First-principles data

Compound; Space group; Functional; Remark; Result
SiO; Cmcm; r²SCAN+rVV10; -; net magnetic moment 0.00 μB/formula unit
Sm16AsS15; Pmmm; DFT-r2SCAN; 4f moments left out; total spin moment per formula unit 0.00 μB
LuFe2B2C; Fmmm; DFT (LDA); another spin order may be lower; net moment per formula unit 2.86 μB
Tl2MnSnSe4; I-42m; CAM-B3LYP; -; net moment 0.00 μB/formula unit
Ti4O7; P-1; r²SCAN0; -; net moment per formula unit 1.00 μB
Ba24Cr7MoO48; Cm; DFT-r2SCAN; -; total spin moment 0.00 μB per formula unit
Sr3MnV2O9; P1; PBE+U; another spin order may be lower; total magnetic moment 5.00 μB/formula unit
Ca3PCl3 perovskite; -; r²SCAN+rVV10; -; magnetic moment 0.00 μB/formula unit